Q: What does r²SCAN give for Sr2RhTaO6 in Fm-3m?
A: The occupation n_4d per Rh atom is 7.2, the occupied Rh 4d band centre relative to the VBM is -2.77 eV, the occupation n_5d per Ta atom is 2.5, the occupied Ta 5d band centre relative to the VBM is -5.33 eV, the occupation n_2p per O atom is 5.1 and the occupied O 2p band centre relative to the VBM is -3.97 eV.

Task: estimate the r²SCAN result for Cr2RuRh9 in P4/mmm.
Answer: magnetic moment per atom 0.0 μB per atom

Q: What does r2SCAN+rVV10 give for CsBaMnS4 in P2_1/m?
A: The formation energy relative to the convex hull is 61 meV per atom, the cohesion energy is 4.05 eV atom⁻¹ and the D_calc is 3.74 g/cm³.

Task: estimate the HSE06 result for C on Al's site next to Zn on Al's site in alpha-Al2O3 in R-3c.
Answer: association energy (energy cost of separating the pair) for C_Al[2+] + Zn_Al[+] ⇌ (C_Al-Zn_Al)[3+] 0.48 eV, association energy (energy cost of separating the pair) for C_Al[2+] + Zn_Al[0] ⇌ (C_Al-Zn_Al)[2+] 0.83 eV, association energy (energy cost of separating the pair) for C_Al[+] + Zn_Al[0] ⇌ (C_Al-Zn_Al)[+] 0.88 eV, association energy (energy cost of separating the pair) for C_Al[+] + Zn_Al[−] ⇌ (C_Al-Zn_Al)[0] 0.81 eV, association energy (energy cost of separating the pair) for C_Al[0] + Zn_Al[−] ⇌ (C_Al-Zn_Al)[−] 0.37 eV and association energy (energy cost of separating the pair) for C_Al[−] + Zn_Al[−] ⇌ (C_Al-Zn_Al)[2−] -0.04 eV

Task: estimate the r2SCAN + SOC result for electron carriers in scandium carbodiimide in R-3c.
Answer: thermopower at room temperature for a doping level of 1e+18 cm⁻³ -746 uV/K, thermopower at room temperature for a doping level of 1e+19 cm⁻³ -548 uV/K, thermopower at room temperature for a doping level of 1e+20 cm⁻³ -350 uV/K and thermopower at room temperature for a doping level of 1e+21 cm⁻³ -157 uV/K

Task: estimate the HSE06 result for W7MoSe16 in P-6m2.
Answer: computed VBM–CBM gap 1.5 eV

Task: estimate the r2SCAN+rVV10 result for Rb3NaMg2Br8 in P-3m1.
Answer: formation energy relative to the convex hull 55 meV per atom, cohesion energy 3.17 eV atom⁻¹ and D_calc 3.31 g/cm³

Q: What does PBEsol give for Cd2As2O7 in C2/c (remark: doubtful)?
A: The directional harmonic mean hole mass ⟨1/mh*⟩⁻¹ is 1.618 m₀.

Task: estimate the r²SCAN result for NaTlF4 in P3_121.
Answer: mass-specific isochoric heat capacity at 298 K 0.439 kJ/(kg K)

Task: estimate the r2SCAN + SOC result for NbAtCl3 in Immm.
Answer: VB spin splitting 0.00 meV, valence-band spin-splitting constant 0.00 eV Å, conduction-band spin splitting 0.00 meV and linear spin-splitting coefficient of the conduction band 0.00 eV Å

Q: What does r²SCAN give for ZrNiRhGa in I-4m2?
A: The ΔEf is -0.7 eV atom⁻¹.

Task: estimate the HSE06 result for Cs4CeAc3S8 in R-3m.
Answer: computed VBM–CBM gap 3.2 eV